HgC4N2H4Br2 (C2/m), electrons by r2SCAN+SOC => Seebeck coefficient S at T = 600 K and doping concentration 1e+18 cm⁻³ -659 μV K⁻¹, Seebeck coefficient S at T = 600 K and doping concentration 1e+19 cm⁻³ -461 μV K⁻¹, Seebeck coefficient S at T = 600 K and doping concentration 1e+20 cm⁻³ -266 μV K⁻¹, Seebeck coefficient S at T = 600 K and doping concentration 1e+21 cm⁻³ -99 μV K⁻¹
rhombohedral TlSc3(BO3)4 (#155), for T = 300 K by DFT (r2SCAN) => median free path ℓ of the phonons that carry heat 8.3 nm, κ-weighted median phonon speed 2.9 km/s, median lifetime of heat-carrying phonons 2.9 ps
SrZnTeO5 (C2/c) by DFT (r2SCAN) (remark: elastically unstable) => elastic stiffness constant C11 139 GPa, elastic stiffness constant C12 67.9 GPa, elastic stiffness constant C13 74.5 GPa, elastic stiffness constant C22 210 GPa, elastic stiffness constant C23 86.3 GPa, elastic stiffness constant C33 220 GPa
orthorhombic K5HCl4 (#71) by r2SCAN+rVV10 => electron effective mass along a 0.56 m₀, electron mass parallel to the b-axis 0.56 m₀, electron effective mass along c 1.6 m₀